First-principles data

compound  space group  functional  density [g/cm³]  energy above competing phases [meV/atom]  cohesive energy [eV/atom]  states at Fermi level [per eV per atom]
tetragonal Rh3CuAl2  No. 123  r²SCAN  9.05  29  5.35  0.43